ZrSiTe [P4/nmm]; rev-vdW-DF2; volume of the unit cell (6 atoms): 131.1 Å³; volume per atom: 21.84 Å³